Simulation summary

1. In2Al2PSb3 (R3m): PET-OMAD-S (machine-learned potential) volume of the conventional unit cell (hexagonal axes, 24 atoms) 702.3 Å³
2. FH4Na5 (C2/m): r2SCAN+D3(BJ)-ATM conventional cell volume 260.8 Å³, number of formula units Z 2
3. Rb2NaPuCl6 (P21/c): r2SCAN+U cell volume (20 atoms) 616.6 Å³, volume per atom 30.83 Å³
4. Ge4Te3Se (R3m): PET-OMAD-S (machine-learned potential) volume of the conventional unit cell (hexagonal axes) 611.3 Å³, number of formula units Z 3
5. BaCuTeF (P4/nmm): hybrid DFT (HSE06) cell volume (Z = 2) 186.2 Å³
6. Au3Mg2 (P-3m1): DFT (PBEsol) unit cell volume (Z = 1) 97.94 Å³
7. CsSnF3 (R3c): SevenNet-0 (machine-learned potential) cell volume V (hexagonal axes, 30 atoms) 717.2 Å³, volume per atom 23.91 Å³
8. Na2O2Zn (I4/mmm): PET-OMat-S (machine-learned potential) unit cell volume 149.3 Å³, number of formula units Z 2